First-principles data

Crystal; Space group; Theory; Unit cell volume (8 atoms) [Å³]; Volume per atom [Å³]
HfC; P63mc; PW91; 119.0; 14.87